Q: What does r²SCAN + spin-orbit coupling give for Hg2GeSe4 (#82) (remark: The undoped crystal's own electrons and holes change the coefficient by 10 μV/K or more up to 10¹⁹ per cm³ at 900 K, and the second set's often at heavier doping and lower temperature too. Those values hang on the gap, and on giving electrons and holes the same relaxation time. r2SCAN usually makes a gap too narrow. HSE06 gives these bands a gap of 1.14 eV)?
A: The intrinsic carrier concentration at 600 K is 1.5e+16 cm⁻³ and the intrinsic carrier concentration at 900 K is 3.4e+17 cm⁻³.

Task: estimate the DFT (r2SCAN) result for Ba2PdPtIn4 (#38).
Answer: TCR at 300 K 0.34 % per K, specific electrical resistance at 77 K 6.6 micro-ohm cm, resistivity of a 8 nm nanowire along the most favorable of the three axes at 300 K 51 micro-ohm cm, current-weighted carrier mean free path ℓ (300 K) 7.9 nm, Drude scattering time τ at 300 K 11 fs and electronic part of the thermal conductivity at 300 K derived from the electrical resistivity via the W–F law 24 W/m·K

Q: What does DFT (LDA) give for CrMnO2F2 (#65)?
A: The magnetic moment per atom is 1.17 Bohr magnetons per atom.

Q: What does hybrid DFT (HSE06) give for an oxygen monovacancy in SnTaO3 (#5) (site 4c at 0.05 0.33 0.33)?
A: The ε(+/2+) − Ev is 0.06 eV, the Ec − ε(+/2+) is 0.00 eV, the ε(0/+) − Ev is 0.06 eV and the Ec − ε(0/+) is 0.00 eV.

Q: What does r²SCAN+rVV10 give for Rb4N2Cl3 (#15)?
A: The magnetic moment per atom is 0.11 Bohr magnetons per atom.

Task: estimate the r²SCAN+U and HSE06 result for MnTi(SO4)3 (#161).
Answer: maximum thickness-shear electromechanical coupling coefficient k² 0.8 %, highest e31,f under substrate clamping 0.21 C/m2 and largest energy harvesting figure of merit e31,f²/ε 0.42 GPa

Q: What does r²SCAN + spin-orbit coupling give for negative charge carriers (e⁻) in AgBi2CuO2Se2 (#115) (remark: The undoped crystal's own electrons and holes change the coefficient by 10 μV/K or more up to 10¹⁸ per cm³ at 600 K and up to 10¹⁹ at 900 K, and the second set's often at heavier doping and lower temperature too. Those values hang on the gap, and on giving electrons and holes the same relaxation time. r2SCAN usually makes a gap too narrow. HSE06 gives these bands a gap of 0.83 eV)?
A: The thermopower S with 1e+18 carriers/cm³ at 900 K is -154 μV K⁻¹, the thermopower S with 1e+19 carriers/cm³ at 900 K is -202 μV K⁻¹ and the thermopower S with 1e+20 carriers/cm³ at 900 K is -156 μV K⁻¹.

Task: estimate the r²SCAN+rVV10 result for InIBr (#5).
Answer: convex hull distance ΔE_hull 41 meV per atom, atomization energy per atom 2.58 eV per atom, density ρ 4.48 g/cm^3 and formation energy per atom including spin-orbit coupling -0.712 eV per atom

Q: What does r²SCAN+rVV10 give for a tetragonal NbRu(101)/α-Th(111) stack, lattice match 3?
A: The ideal work of separation is 3.69 J m⁻², the shortest distance across the interface is 2.62 Å and the junction contact potential is 0.619 eV.

Q: What does DFT (r2SCAN) give for BaCaZnSn (#216)?
A: The calculated band gap Eg is 0.16 eV.

Q: What does r²SCAN shifted to the HSE06 gap give for Li2MgN2H2 (Pbcn)?
A: The n(0) is 1.80, the optical dielectric constant is 3.23, the 589 nm refractive index is 1.84, the long-wavelength Δn is 0.063, the optical anisotropy Δn (589 nm) is 0.081 and the νd is 26.

Task: estimate the DFT (r2SCAN) result for CaPd2Zn9 (#141).
Answer: heat of formation -0.35 eV per atom

Q: What does hybrid DFT (HSE06) give for the (0001) surface of alpha-B (R-3m) (ending in B over B and B, from the bulk band edges)?
A: The surface ionization potential (IP) is 6.05 eV.

Task: estimate the r²SCAN + spin-orbit coupling result for Cs3LaY2S6 (#12).
Answer: valence-band split-off energy 0.11 eV, valence-band spin splitting 0.00 meV, α (VB spin splitting) 0.00 eV Å, spin splitting of the conduction band 0.00 meV and CB spin-splitting coefficient α 0.00 eV Å

Q: What does r²SCAN+rVV10 give for Tl2TaSCl5 (#107)?
A: The me* is 1.50 m_0.

Q: What does PET-OMat-S (machine-learned potential) give for Na2Cd2PSb (R3m) (remark: without LO-TO splitting)?
A: The highest Γ-point phonon frequency is 246 cm⁻¹.